First-principles data

## HgCuRb2F6 (I4/mmm)
DFT (r2SCAN) results
mh* (ab plane): 3.3 m₀
hole effective mass along [001]: 2.0 m₀

## TaSrAsO6 (P312), holes
HSE06+SOC results
remark: The holes are so heavy that they may hop rather than move in bands, which the calculation assumes
largest ratio of power factor to scattering time at 300 K: 15 ×10¹⁰ W/(m K² s)
largest ratio of power factor to scattering time at 600 K: 16 ×10¹⁰ W/(m K² s)
largest ratio of power factor to scattering time at 900 K: 17 ×10¹⁰ W/(m K² s)

## Ag4BrCl2F (Pmn21)
r2SCAN+rVV10 results
electron effective mass along [100]: 0.30 m₀
electron effective mass along c: 0.36 m₀
electron mass parallel to the b-axis: 0.46 m₀

## Ga2NiPdCa (I-4m2), 2.5 GPa
DFT (r2SCAN) results
lattice constant a: 4.018 Å
unit-cell parameter c: 10.64 Å
D_calc: 6.666 g/cm³
mean nearest-neighbour distance: 2.570 Å
average distance from the Ni site to its 4 nearest neighbors: 2.433 Å

## Ga2NiGeO6 (C2/c)
r2SCAN+U results
magnitude of e²qQ/h at the Ga site: 23.1 MHz
highest ν_NQR(Ga): 12.4 MHz
electric field gradient Vzz at Ge: -7.41 ×10²¹ V/m²
EFG asymmetry parameter η at the Ge site: 0.10
magnitude of e²qQ/h at the Ge site: 35.1 MHz
highest ν_NQR(Ge): 5.85 MHz

## BiInO3 (Pnma)
DFT (r2SCAN) results
elastic stiffness C44: 71.5 GPa
elastic stiffness C55: 49.6 GPa
elastic stiffness C66: 71.0 GPa

## GaPd2SrSi (P4/nmm)
DFT (r2SCAN) results
enthalpy of formation: -0.77 eV per atom

## (0 0 1)-oriented Pd4Ge surface (Cmmm), top layer half a layer of Pd, then Pd2Ge
DFT (r2SCAN) results
azimuthally averaged tensile surface stress: 1.1 N/m

## C-type Y2O3, pair made of an Y vacancy and Zr substituting for Y
hybrid DFT (HSE06) results
remark: the host may rearrange around Zr_Y–v_Y(+2); the host may rearrange around Zr_Y–v_Y(+1)
(+2/+1) charge transition level above the VBM: 0.67 eV
(+2/+1) charge transition level below the CBM: 4.99 eV

## C16H14N2NiO5 (P-1)
r2SCAN+rVV10 results
energy above the ground-state hull: 148 meV atom⁻¹
E_coh per atom: 5.20 eV per atom
D_calc: 1.77 g/cm³

## Cu2MgSr (R-3m)
MACE-MPA-0 (machine-learned potential) results
enthalpy of formation: -0.09 eV per atom

## Mn3VNb2 (P4/mmm), +3% equibiaxial strain in (110)
DFT-PBEsol results
lowest optical-branch frequency at the BZ center (negative for an imaginary mode): 88.55 cm-1

## (2 2 1)-oriented L12 Ir3Ti surface (Pm-3m)
DFT (r2SCAN) results
surface formation energy: 2.97 J/m^2

## Fe2WO6 (Pbcn)
r2SCAN+U results
enthalpy of formation: -1.91 eV per atom

## TiRh4 (I4/mmm), on the lattice of CrRh4
DFT-PBEsol results
lowest optical-branch frequency at the BZ center (negative for an imaginary mode): 96.58 cm-1

## Ca5SbP2 (Fmmm), C substituting for P, 1 out of 8
r2SCAN+SOC results
mean density of states in a window of roughly ±0.4 eV centred on EF: 0.268 states/eV per atom

## HfCu2Na2Se4 (C2/m)
hybrid DFT (HSE06) results
theoretical Eg (direct): 0.62 eV
theoretical energy gap including spin-orbit interaction: 0.61 eV
theoretical minimum direct band gap with spin-orbit coupling: 0.61 eV

## RhCs4O5 (I4)
DFT (r2SCAN) results
electric field gradient Vzz at Cs: -13.0 ×10²¹ V/m²
EFG asymmetry parameter η at the Cs site: 0.90
magnitude of e²qQ/h at the Cs site: 1.07 MHz
highest ν_NQR(Cs): 0.210 MHz
electric field gradient Vzz at Rh: 21.5 ×10²¹ V/m²
EFG asymmetry parameter η at the Rh site: 0.00

## R-3m Bi2Te3(0001)/I4/mmm K2MgH4(001)
r2SCAN+rVV10 results
work of interfacial separation: 0.21 J/m^2
shortest interatomic distance across the interface: 3.52 Å
interfacial dipole shift: 1.17 eV

## C11H16N2O3 (P-1)
r2SCAN+rVV10 shifted to the HSE06 gap results
static index of refraction (electronic only): 1.65
optical permittivity ε_opt: 2.72
refractive index at a wavelength of 589 nm: 1.67
birefringence in the long-wavelength limit: 0.154
birefringence (λ = 589 nm): 0.167
V-number: 41

## In4Ir2Mn (R-3m)
BEEF-vdW results
remark: not the ground state
enthalpy of formation: -0.10 eV per atom

## Li3SbS3 (Pna21)
DFT (r2SCAN) results
index of refraction for a-polarized light: 2.144
refractive index for polarisation parallel to the b-axis: 2.244
index of refraction for c-polarized light: 2.339

## Fe4O5F3 (P-1)
r2SCAN+U results
magnetic polarization J: 0.36 T

## Sc2AsSe (P63/mmc)
DFT (r2SCAN) results
interband imaginary permittivity ε″ at 3 eV: 7.2
interband imaginary permittivity ε″ at 5 eV: 9.7

## Na2ZnSi2O6 (Fdd2), holes
HSE06+SOC results
remark: The holes are so heavy that they may hop rather than move in bands, which the calculation assumes
largest ratio of power factor to scattering time at 300 K: 9.1 ×10¹⁰ W/(m K² s)
largest ratio of power factor to scattering time at 600 K: 9.6 ×10¹⁰ W/(m K² s)
largest ratio of power factor to scattering time at 900 K: 9.0 ×10¹⁰ W/(m K² s)

## Ru2LaGe2 (I4/mmm)
DFT (r2SCAN) results
ρλ figure of merit along the worst transport axis: 26.9 ×10⁻¹⁶ Ω m²

## Ge2S3H2 (R-3)
HSE06+D3 results
theoretical Eg: 3.69 eV

## V6FeRh (Cmmm)
DFT (r2SCAN) results
V 3d PDOS at EF (states/eV/V atom): 0.66
Fe 3d PDOS at EF (states/eV/Fe atom): 0.44
Rh 4d PDOS at EF (states/eV/Rh atom): 0.27

## half-Heusler SnRhTa
strained cells' levels (r2SCAN, without spin-orbit coupling) results
valence-band deformation potential: 1.6 eV

## AlTlSrSe4 (P4/nbm)
SG4 results
cell volume per atom: 28.4 Å^3/atom

## NiNaRb2F6 (I4/mmm)
hybrid DFT (HSE06) results
optical permittivity ε_opt: 2.27
n: 1.51
n_max − n_min: 0.025
normal-incidence reflectivity from ε∞: 0.041
electronic polarizability: 10.2 Å³ per formula unit

## KNb3O8 (Cmcm), Nd on K's site
r2SCAN with HSE06 band edges results
remark: further charges may be stable
number of unpaired electrons outside 4f shells in charge state +2: 0.00
number of unpaired electrons outside 4f shells in charge state +1: 1